Ti3ZnO in #221 / PBEsol / volume 13.3 Å³ per atom
SrCaAg2AsP in #156, periodic 1/1 multilayer / r2SCAN / bulk modulus 61 GPa
Tl2HgCl3F in #71 / r2SCAN+rVV10 / field gradient Vzz (Tl) -5.48 ×10²¹ V/m² / field gradient's asymmetry (Tl) 0.56 / field gradient Vzz (F) 12.7 ×10²¹ V/m² / field gradient's asymmetry (F) 0.06
CoNi in Pmma, (100) surface / r2SCAN / work function 5.02 eV